First-principles data

- CdBe$_{3}$S$_{2}$Se$_{2}$ (P3m1): PET-OMAD-S (machine-learned potential) conventional cell volume 143.7 Å³, number of atoms in the cell 8
- ramsdellite titania: MACE-MPA-0 (machine-learned potential) conventional cell volume (12 atoms) 142.9 Å³